P on S's site in MgS in R3m (site 3a at 0 0 0.31) was studied in HSE06, where its transition level above valence band (0/-1) equals 1.98 eV and its transition level below conduction band (0/-1) equals 2.55 eV.

Within r2SCAN, a self-trapped hole (STH) in monoclinic NbAlO4 is found to have a trapping energy of 0.56 eV, a level above valence band of 1.77 eV, a distortion energy of 1.21 eV and a hopping barrier of 0.16 eV.

Within r2SCAN, IrLi8O6 in R-3 is found to have an energy above hull of 13 meV/atom, a cohesive energy of 4.26 eV/atom, a density of 4.57 g/cm³, a formation energy with spin-orbit coupling of -1.816 eV/atom and a cohesive energy with spin-orbit coupling of 4.22 eV/atom.

P-3m1 PtSe2(0001) on Pm-3m NiAl(110) was studied in r²SCAN+rVV10, where its work of separation equals 0.912 J/m², its shortest distance across equals 2.33 Å and its contact potential equals 0.0375 eV.

Am3CeO8 in R-3m was studied in r2SCAN, where its magnetisation equals 1.11 T and its spin polarisation at Fermi level equals 100 %.

Within r2SCAN, Ag2S2O7 in P-1 is found to have a bulk modulus of 42 GPa.

ordered Hf0.5Ti0.5Ni in P21/m was studied in r2SCAN, where its volume equals 14.8 Å³ per atom.

Within r²SCAN+rVV10, Pr3SbSe3 in C2 is found to have an energy of the cheapest swap of two unlike atoms of 6.37 eV.

PdW3B3 in Cmcm was studied in r2SCAN, where its nearest neighbours (B–B) equals 1.81 Å, its nearest neighbours (Pd–B) equals 2.21 Å and its nearest neighbours (W–B) equals 2.29 Å.

Within r²SCAN with HSE06 band edges, a Sc dopant on a Mg site in sellaite (MgF2) is found to have a unpaired electrons (charge +1) of 0.00 and a unpaired electrons (charge 0) of 1.

Within PET-OMat-S (machine-learned potential), CuAl2-type Sn2Fe (+4.5% shear strain between [100] and [001]) is found to have an energy relative to the unstrained cell of 5.313 meV/atom and a shear stress of 1.945 GPa.

Hf4NbC4 in I4/m was studied in r²SCAN+DMFT at 600 K with a fixed double counting, where its magnetic ions' share of the states at the poorer edge of the gap by DMFT, taken as 0 if there is no gap or a wide band sets it equals 0.00 %.

CuBaO2 in P3121 was studied in r²SCAN+U, where its energy above hull equals 86 meV/atom and its density equals 5.86 g/cm³.

FeBi4S7 (001) in C2/m (S-terminated, with Bi beneath, from the bulk band edges) was studied in HSE06, where its surface ionization energy equals 5.86 eV.

Within r2SCAN, Bi2PoO4Se in P4/mmm is found to have an electron density of states mass of 0.26 m_e, an effective density of conduction states at 300 K of 3.3e+18 per cm³, a distance to the next conduction band of 0.58 eV, a hole mass of 0.69 m_e, a hole density of states mass of 2.7 m_e and an effective density of valence states at 300 K of 1.1e+20 per cm³.

The Al self-interstitial in Rh2O3(II)-type Al2O3 was studied in r²SCAN with HSE06 band edges (remark: further charges may be stable), where its zero phonon line (hole capture at charge +2) equals 4.77 eV, its relaxation energy (hole capture at charge +2) equals 2.10 eV, its mean phonon energy (hole capture at charge +2) equals 67 meV, its lower bound on the Huang Rhys factor (hole capture at charge +2) equals 31.2, its classical barrier to nonradiative capture (hole capture at charge +2) equals 0.85 eV and its emission peak if radiative (hole capture at charge +2) equals 2.67 eV.

Sc6C2AsSe3 in C2/m was studied in r2SCAN, where its absorption of a small sphere in water (400 to 700 nm) equals 9.7 μm²/μm³ and its absorption of a small sphere in water (700 to 1350 nm) equals 2.3 μm²/μm³.

Within r2SCAN, InPt3Mg2Y3 in Amm2 (remark: metallic, and in good metals electrons carry most of the heat) is found to have a bulk over shear modulus of 3.20, a longitudinal sound speed of 3.97 km/s, a transverse sound speed of 1.86 km/s, a mean sound speed of 2.10 km/s, a Debye temperature of 225 K and a minimum lattice thermal conductivity of 0.56 W/(m K).

Pm-3m LiTl(110) on F-43m AlSb(110) was studied in r²SCAN+rVV10, where its shortest distance across equals 2.78 Å and its interface dipole equals -0.97 eV.

A Nb dopant on a Si site in BaSiP2O8 in C2/m was studied in HSE06, where its transition level above valence band (+1/0) equals 3.21 eV, its transition level below conduction band (+1/0) equals 4.19 eV, its transition level above valence band (0/-1) equals 5.13 eV, its transition level below conduction band (0/-1) equals 2.26 eV, its transition level above valence band (-1/-2) equals 6.63 eV and its transition level below conduction band (-1/-2) equals 0.76 eV.

α-LiFeO2-type InLiO2 (101) was studied in r²SCAN+rVV10, where its surface energy equals 1.13 J/m².

ZnBeTe2 in Cm was studied in r²SCAN and r²SCAN+rVV10, where its electronic permittivity equals 7.38, its ionic permittivity equals 1.96, its refractive index equals 2.72, its birefringence equals 0.025, its reflectance below the gap equals 0.213 and its electronic polarisability equals 16.3 Å³ per formula unit.

As measured, Sb2AsS2 (C2/m) has a density of 5.21 g/cm³ (pääkkönenite, X-ray density). Within r²SCAN+rVV10, Sb2AsS2 in C2/m is found to have an energy above hull of 0.0 meV/atom, a cohesive energy of 3.19 eV/atom, a density of 5.18 g/cm³ and a formation energy with spin-orbit coupling of -0.217 eV/atom.

AlFe2Y2 in P4/mbm was studied in r2SCAN, where its plasma frequency equals 3.61 eV, its rms Fermi velocity equals 4.02 ×10⁵ m/s, its resistivity times mean free path equals 16.8 ×10⁻¹⁶ Ω m², its lowest plasma frequency equals 3.39 eV, its highest plasma frequency equals 4.01 eV and its resistivity times mean free path along best axis equals 13.5 ×10⁻¹⁶ Ω m².